{"formula": "half-Heusler BiPdHo", "xc": "r2SCAN with HSE06 band edges", "p-type pinning level above the valence band edge [eV]": -1.59, "n-type pinning energy below the conduction band minimum [eV]": -0.75}
{"formula": "MoPAs", "sg": "Cmc21", "case": "-1.5% biaxial strain in the (001) plane", "xc": "MACE-MPA-0 (machine-learned potential)", "remark": "without LO-TO splitting", "highest Γ-point phonon frequency [cm^-1]": 383}
{"formula": "Sr2Ir2Zn3", "sg": "C2/m", "xc": "DFT-r2SCAN", "volume per atom [A^3/atom]": 21.2}
{"formula": "orthorhombic AlNa₄NH₄", "sg": "Cmc2₁, orthorhombic", "xc": "r2SCAN+rVV10", "density ρ [g/cm^3]": 1.76, "E_hull (compound itself excluded from the hull) [meV/atom]": 37, "E_coh [eV per atom]": 2.78}
{"formula": "nalipoite (Li₂NaPO₄)", "xc": "DFT-r2SCAN", "average net Bader charge per Na atom [e]": 0.88, "average net Bader charge per Li atom [e]": 0.90, "average net Bader charge per P atom [e]": 3.87, "average net Bader charge per O atom [e]": -1.64}
{"formula": "BaTi8O16", "sg": "P-1", "xc": "r2SCAN+U", "avg. Bader vol. (Ba) [Å^3]": 26.4, "avg. Bader vol. (Ti) [Å^3]": 7.1, "avg. Bader vol. (O) [Å^3]": 13.6}
{"formula": "cubic HgZn₃S₄", "sg": "P-43m, cubic", "xc": "PET-OMat-S (machine-learned potential)", "volume per atom [A^3/atom]": 21.7}
{"formula": "hexagonal CdCs₆S₄", "sg": "P6₃mc, hexagonal", "xc": "r2SCAN with spin–orbit coupling", "hole-band spin splitting [meV]": 0.00, "conduction band spin-splitting energy [meV]": 0.00}